formula & space group & functional & result \\
\hline
As2 Ga1 In4 N3 & R3m & GGA-PBEsol & unit cell volume (hexagonal axes, 30 atoms) 570.4 Å³ \\
Cu4P & I4/m & SOGGA & unit cell volume (Z = 2) 114.1 Å³ \\